First-principles data

compound, space group, case, functional, result
Ca2RhGa3, R-3m, -, r2SCAN, width of hyperbolic range 0.00 eV; mean interband ε2 from 800 to 2500 nm 37
RbNbO(AsO4)Cl, P4/nmm, -, r2SCAN, energy above hull 10 meV/atom; cohesive energy 4.97 eV/atom; density 3.53 g/cm³
Cu₃Pd, P6₃/mmc, -, MACE-MPA-0 (machine-learned potential), formation energy -0.10 eV/atom
AsPtY, P6₃/mmc, -, rev-vdW-DF2, density of states within about 0.4 eV of the Fermi level 0.282 states/eV per atom
KY(SeO3)2, Pnma, -, r2SCAN, calculated band gap 4.74 eV
(1 3 0)-oriented AgBaLaSTe₂ surface, Cmcm, terminated by Ag over S, r2SCAN+rVV10, outer atoms move out from slab middle (Ag) -0.63 Å
MoReS₄, Pc, "2D sheet, 1-layer", r2SCAN+D3(BJ), cleavage energy 0.46 J/m2
Ca2Pt2Sn3, Cmcm, -, r2SCAN+rVV10, net magnetic moment 0.00 μB/atom
FrCr(SeO4)2, R-3, -, r2SCAN+U, energy above hull 0.0 meV/atom; density 4.63 g/cm³; formation energy with spin-orbit coupling -1.372 eV/atom
La4SnSe3, I4/mmm, -0.8% uniaxial strain along [100], r2SCAN, lowest optical phonon at the zone centre (negative if imaginary) 67.50 cm⁻¹
CoLi₂RhSi₂Ti₂, P4̄m2, -, HSE06, calculated least direct gap 2.07 eV; calculated band gap with spin-orbit coupling 1.62 eV
Cs3CdBr5, I4/mcm, electrons, HSE06+SOC, Seebeck coefficient at 300 K (doping 1e+18 per cm³) -391 μV/K; Seebeck coefficient at 300 K (doping 1e+19 per cm³) -202 μV/K; Seebeck coefficient at 300 K (doping 1e+20 per cm³) -63 μV/K